Computed values

[AMSET (r²SCAN's bands fitted to HSE06's, with spin-orbit coupling)] Ge3O3N2 in Cmc21, temperature: 300, bands: hse06, carriers: electrons, doping: 19: AMSET electron drift mobility at room temperature = 131 cm2/V·s, μe (AMSET, 300 K, second-best axis) = 136 cm2/V·s, ratio of POP to total scattering rate for electrons in the pristine crystal at room temperature = 94 %, inverse electron lifetime due to polar phonons in the impurity-free crystal at room temperature = 34.5 per ps, AMSET-calculated mobility at room temperature for an electron concentration of 10¹⁹ cm⁻³ = 80 cm2/V·s, AMSET n-type conductivity at room temperature for n = 10¹⁹ cm⁻³ = 129 S/cm